| crystal | symmetry | theory | mean distance from the Hf site to its 6 nearest neighbours [Å] |
|---|---|---|---|
| Zr3HfSe2Te6 | P2/m | r2SCAN+rVV10 | 2.883 |